Calculated properties

tetragonal TiNiGe2 (100) surface (P4/nmm), 3.7 Å thick layer by HSE06 => near-Fermi-level density of states (DOS, window half-width ≈ 0.2 eV) 0.671 states/eV per atom
cubic ordered Hg0.75Zn0.25S (P-43m), self-localized hole by r2SCAN+rVV10 (remark: no self-trapped carrier was found) => self-trapping energy 0.00 eV
tetragonal NiRh4ZnAl2 (P4/mmm) by r2SCAN + spin-orbit coupling => spin part of the magnetisation 0.26 T
orthorhombic Ba2Al2Te5 (Pbca) by r2SCAN => atomic volume 36 Å3/atom
CaBeSi2As4 (I-4) by AMSET without the carriers' screening of phonons (r2SCAN's bands fitted to HSE06's, with spin-orbit coupling) => AMSET hole drift mobility at T = 900 K 2 cm² V⁻¹ s⁻¹, maximum p-type power factor at 900 K from AMSET 15.2 μW/(cm K²), p-type Seebeck coefficient S (10¹⁹ cm⁻³, 900 K, AMSET) 640 μV/K, peak p-type ZT at 900 K with an assumed lattice thermal conductivity 0.96, AMSET-calculated p-type mobility at 900 K along the axis with the second-highest mobility 2 cm² V⁻¹ s⁻¹, Fröhlich scattering rate for holes in the pristine material at 900 K 188.5 per ps
monoclinic ZnMoF6 (C2/m) by r2SCAN+U => electron effective mass along the b axis 4.9 m_e
orthorhombic Y2Pt5Zn5 (Pmmm) by r2SCAN => per-atom electron population of the occupied Y(4d) states 2.1, occupied Y 4d band centre relative to E_F -2.89 eV, per-atom electron population of the occupied Pt(5d) states 9.2, occupied Pt 5d band centre relative to E_F -3.39 eV, per-atom electron population of the occupied Zn(3d) states 10, occupied Zn 3d band centre relative to E_F -7.55 eV
CaLaCuSe3 (Cmcm) by r2SCAN+rVV10 => energy above the convex hull 53 meV per atom, cohesive energy per atom 4.87 eV/atom, D_calc 5.34 g/cm³
monoclinic LaTeO4F (C2/m) by r2SCAN shifted to the HSE06 gap => direct-transition absorption onset at α = 1 × 10⁴ cm⁻¹ 5.26 eV, computed onset–gap separation (E_onset − E_gap) 0.21 eV, direct-transition absorption onset at α = 10 × 10⁴ cm⁻¹ 5.55 eV, direct contribution to the absorption coefficient at 589 nm 0.00 per μm, ideal PCE at 0.5 μm absorber thickness (direct transitions only) 0.0 %
Y4Te2SeS4 (C2/m) by r2SCAN+rVV10 => average net Bader charge per Y atom 1.99 e, average net Bader charge per Te atom -0.63 e, average net Bader charge per Se atom -1.34 e, average net Bader charge per S atom -1.34 e
monoclinic ZnVF6 (C2/m) by r2SCAN+U => vanadium site moment 0.79 Bohr magnetons
monoclinic ordered ZnGeAs0.5P1.5 (C2), Fe-on-Zn substitution by r2SCAN with HSE06 band edges => zero-phonon line energy E_ZPL for capture of a hole by the defect with charge -1 0.94 eV, lattice relaxation energy for hole capture by the -1 charge state 0.14 eV, average phonon energy for hole capture in charge state -1 32 meV, lower bound to the Huang-Rhys S factor for hole capture at a centre in charge state -1 4.4, classical nonradiative hole-trapping barrier (defect charge -1 before capture) 1.17 eV, emission peak energy for radiative hole capture in charge state -1 0.80 eV
K3DyAs2S8 (C2/c) by r2SCAN+rVV10 => elastic stiffness C11 38.2 GPa, elastic stiffness C12 12.2 GPa, elastic stiffness C13 17.6 GPa, elastic stiffness C22 28.5 GPa, elastic stiffness C23 9.1 GPa, elastic stiffness C33 45.1 GPa
tetragonal InGa2PAs2 (I-4m2) by HSE06 => computed energy gap 1.2 eV
β-Si3N4, Ge–Si defect pair (Ge(Si)–Si(N)) by HSE06 (remark: Ge_Si–Si_N can rearrange into a lower defect) => metastable trap level E_t − E_v (-/2-) 5.77 eV, metastable trap depth E_c − E_t (-/2-) 0.01 eV
monoclinic SbTeS (C2/m) by PET-OMAD-S (machine-learned potential) (remark: doubtful: it relaxed to a cell whose proportions differ from the given one's by over 8%) => bulk modulus B 27 GPa
Mg6HgMnO8 (P4/mmm) by Boltzmann equation in r2SCAN+U (remark: without scattering by spins) => ratio of maximum to minimum directional lattice thermal conductivity at room temperature from the Boltzmann transport equation with r2SCAN+U 1.64, lowest directional κ_L at room temperature (r2SCAN+U, phonon BTE) 2.62 W m⁻¹ K⁻¹, directionally averaged κ_L at room temperature (BTE, r2SCAN+U) 3.74 W m⁻¹ K⁻¹, mean phonon thermal conductivity κ_ph at room temperature and 20 nm grain size calculated using r2SCAN with a Hubbard U correction 2.73 W m⁻¹ K⁻¹
orthorhombic Ga2Al2As2O9 (Pbam), Ga on the As site by DD-RSH-CAM (remark: further charges may be stable) => trap level E_t − E_v (0/-) 4.51 eV, trap depth E_c − E_t (0/-) 1.81 eV, trap level E_t − E_v (-/2-) 5.37 eV, trap depth E_c − E_t (-/2-) 0.95 eV
monoclinic NiPu2O8 (C2/m) by r2SCAN shifted to the HSE06 gap => refractive index along c* at a wavelength of 589 nm 2.14, refractive index along the b axis at 589 nm 3.18, index of refraction for a-polarized light (589 nm) 3.27
BiZr4N2S (P-6m2) by r2SCAN => reflectivity at 450 nm 52 %, reflectivity at 550 nm 57 %, reflectivity at 633 nm 60 %, reflectivity at 650 nm 60 %
TaF5 (I4/m), no spin by r2SCAN => E_f -3.4 eV/atom; vs measured: TaF5 (monoclinic, C2/m): formation enthalpy -1903.3 kJ/mol (298 K)
tetragonal Mo2In8Ga (P4/mmm) by r2SCAN => D_calc 7.34 g/cm³, cohesive energy per atom 3.00 eV/atom, total density of states (TDOS) at E_F 0.319 per eV per atom
orthorhombic Ba3SiO (Pnma), P-on-O substitution by a hydrogen-like model (on r2SCAN+rVV10's band mass) (remark: a hydrogen-like estimate) => acceptor ionization energy ΔE_A from the valence band edge 0.01 eV, energy separation between the deepest defect level and the nearest band edge 0.01 eV
orthorhombic Y7Ga2Te2 (Imm2) by r2SCAN => d ln M/d ln V 0.48, modulus of hydrostatic compression 60.5 GPa